PBEsol+DMFT predicts that AgTi in P4/mmm has an electronic specific-heat coefficient γ of 8.556 mJ/(mol K²).